Simulation summary

When the 155Gd Mössbauer effect in InGd3S6 [Pnnm] is calculated with DFT (r2SCAN), the average Mössbauer isomer shift (IS) referenced to a source in a matrix of SmPd3 is 0.58 mm/s.
When the 155Gd Mössbauer effect in Gd2B5 [P2_1/c] is calculated with DFT (r2SCAN), the average Mössbauer isomer shift (IS) referenced to a source in a matrix of SmPd3 is 0.54 mm/s.